We ran r2SCAN on La4O4S3 [Amm2] (remark: signs depend on the cell's orientation) and found that its electro-optical coefficient r13 is 2.24 pm/V, its electro-optical coefficient r33 is 1.57 pm/V, its electro-optical coefficient r51 is 0.89 pm/V, its electro-optical coefficient r23 is -0.30 pm/V and its electro-optical coefficient r42 is -0.12 pm/V. We ran r2SCAN on CaAl3Si [I4mm] and found that its real dielectric function ε1(633 nm) is 10 and its optical dielectric constant (imaginary part, 633 nm) is 25. We ran r2SCAN on DyNi9In2 [P4/mbm] (remark: 4f levels left out) and found that its computed band gap Eg is 0.00 eV. When tetragonal V4Ga3 intermetallic [I4/mmm, tetragonal] is calculated with r2SCAN, the modulus of rigidity (G) is 69.9 GPa, the modulus of elasticity in tension is 174 GPa, the ν is 0.24, the crystallographic density Dx is 6.77 g/cc, the modulus of hydrostatic compression is 112 GPa and the universal anisotropic index is 0.84.